Simulation summary

compound & symmetry & functional & remark & result \\
\hline
antifluorite Li2Te & - & MS2 & - & volume of the conventional unit cell 271.7 Å³; number of atoms in the cell 12 \\
FHNa2 & P4/mmm, #123 & PW91 & - & unit cell volume (4 atoms) 53.11 Å³ \\
O11Pb9Ti & P4, #75 & r2SCAN+rVV10 & - & unit cell volume (21 atoms) 380.5 Å³; volume per atom 18.12 Å³ \\
C17H14N4OS & P-1, #2 & r2SCAN+rVV10 & - & conventional cell volume (74 atoms) 706.7 Å³ \\
AgAu2C6N6Rb3 & P-1, #2 & revPBE & - & unit cell volume 528.2 Å³; number of atoms in the cell 18 \\
Mo3Ru4Ti & P-6m2, #187 & MACE-MPA-0 (machine-learned potential) & - & unit-cell volume 117.8 Å³; number of formula units Z 1 \\
Tb2GeB2O8 & Pbcn & DFT (r2SCAN) & - & unit-cell volume (Z = 4) 545.0 Å³; volume per atom 10.48 Å³ \\
Co2FeNPt & P4/mmm, #123 & DFT (PBEsol) & - & unit cell volume (5 atoms) 53.39 Å³ \\
Cl4K2RbTl & P2/m, #10 & DFT (PBEsol) & - & cell volume V 254.9 Å³; number of atoms in the cell 8 \\
Gd2O5Te2Ti2 & I4/mmm, #139 & PBE+U & - & unit-cell volume (Z = 2) 417.3 Å³ \\
AlFeMnV & F-43m, #216 & DFT (LDA) & - & unit cell volume (Z = 4) 178.9 Å³ \\
B8CrW & C2/m, #12 & DFT (PBEsol) & - & cell volume V 158.2 Å³; number of formula units Z 2; volume per atom 7.911 Å³ \\
Ba6F24HIn4NO & P1, #1 & DFT (r2SCAN) & - & unit cell volume 539.1 Å³; number of atoms in the cell 37 \\
Cd4MgY2 & C2/m, #12 & PET-MAD-S 1.6 (machine-learned potential) & - & conventional cell volume (Z = 2) 336.3 Å³ \\
C24H34O14 & P-1, #2 & r2SCAN+rVV10 & - & unit cell volume 622.1 Å³; number of atoms in the cell 72 \\
N2SZr3 & P6_3/mmc, #194 & MACE-MPA-0 (machine-learned potential) & - & cell volume (Z = 2) 168.6 Å³; volume per atom 14.05 Å³ \\
BNi4Y & P6/mmm, #191 & DFT (r2SCAN) & - & unit-cell volume (12 atoms) 145.8 Å³ \\
HfSe8Zr3 & P-42m, #111 & DFT (PBE) & - & cell volume 289.3 Å³; number of formula units Z 1; volume per atom 24.11 Å³ \\
Ag16CrS24Sn7Te8Zn8 & Cm, #8 & r2SCAN+rVV10 & - & cell volume V (Z = 2) 3091 Å³; volume per atom 24.15 Å³ \\
InNbO8Si2 & I-4m2, #119 & DFT (PBEsol) & - & unit cell volume 255.1 Å³; number of formula units Z 2 \\
Se2O & C2 & rev-vdW-DF2 & doubtful & unit cell volume (Z = 2) 114.1 Å³; volume per atom 19.01 Å³ \\
AlTe & P-3m1 & PET-MAD-S 1.6+D3(BJ) (machine-learned potential) & - & unit-cell volume (Z = 2) 124.0 Å³; volume per atom 30.99 Å³ \\
Rh4Ta & I4/mmm, #139 & DFT (PBEsol) & - & unit cell volume 142.6 Å³; number of formula units Z 2 \\
AlGa4Sb6Sc & P3m1, #156 & HISS+SOC & - & unit cell volume 355.5 Å³; number of formula units Z 1 \\
Ba2GeSe4 & Ama2, #40 & DFT (PBEsol) & - & unit cell volume 877.5 Å³; number of atoms in the cell 28 \\
Cu3NiSe4 & P-43m & DFT (r2SCAN) & - & cell volume 164.0 Å³; number of formula units Z 1 \\
hexagonal CW & P-6m2, #187 & RPBE & - & volume of the unit cell 21.26 Å³; number of atoms in the cell 2; volume per atom 10.63 Å³ \\
As2Ca2Cd & Cmc2_1, #36 & DFT (r2SCAN) & - & volume of the conventional unit cell 509.6 Å³; number of formula units Z 4 \\
NaMn2O4 & P4122 & DFT (r2SCAN) & - & cell volume (Z = 4) 307.7 Å³ \\
Ge2HfNi3 & C2/m, #12 & DFT (r2SCAN) & - & conventional cell volume 492.5 Å³; number of atoms in the cell 36 \\
CaO6PbSn2 & P4/mmm, #123 & MACE-MPA-0 (machine-learned potential) & - & volume of the unit cell (Z = 1) 136.6 Å³ \\
Nb2P3Ta & Cm, #8 & PET-OMat-S+D3(BJ) (machine-learned potential) & - & unit cell volume (24 atoms) 373.6 Å³ \\